First-principles data

According to PBEsol, ZnV2O6 (space group No. 5) has a unit cell volume of 235.2 Å³ and a number of formula units Z of 2.